{"formula": "Y3RuSi3", "sg": "C2/m", "xc": "r2SCAN", "46 component of the elastic stiffness tensor in Voigt notation [GPa]": -0.4}
{"formula": "CdCN3H6Br3", "sg": "C2/c", "case": "positive charge carriers (holes)", "xc": "HSE06 + SOC", "Seebeck coefficient at 300 K and a carrier concentration of 1e+18 cm⁻³ [μV K⁻¹]": 715, "Seebeck coefficient at 300 K and a carrier concentration of 1e+19 cm⁻³ [μV K⁻¹]": 517, "Seebeck coefficient at 300 K and a carrier concentration of 1e+20 cm⁻³ [μV K⁻¹]": 318, "Seebeck coefficient at 300 K and a carrier concentration of 1e+21 cm⁻³ [μV K⁻¹]": 113}